Calculated properties

According to r2SCAN+U, Co7RhAs16O48 (C2/m) has a unit cell volume of 1437 Å³ and a number of formula units Z of 2. According to HSE06 hybrid DFT, Mg8Pt4Pd2LiZn (P2/m) has a unit cell volume (Z = 1) of 256.0 Å³ and a volume per atom of 16.00 Å³. According to AM05, InAl2As2Sb (Cm) has a unit cell volume of 323.9 Å³ and a number of atoms in the cell of 12. According to r2SCAN+U, NiCo2TiO5 (P1) has a unit cell volume (18 atoms) of 186.3 Å³ and a volume per atom of 10.35 Å³. According to rMS-RPBEl, TlCdRhF6 (P312) has a unit cell volume of 178.1 Å³ and a number of atoms in the cell of 9. According to r2SCAN+U, BiCo3O6 (P1) has a unit cell volume of 111.2 Å³ and a number of atoms in the cell of 10. According to MS2, Ag3CuAl4 (Pmmm) has a unit cell volume of 124.2 Å³ and a number of formula units Z of 1. At the r2SCAN+U level, Rb3Mn2Pd2F12 (Cmmm) shows a unit cell volume of 591.7 Å³ and a number of atoms in the cell of 38.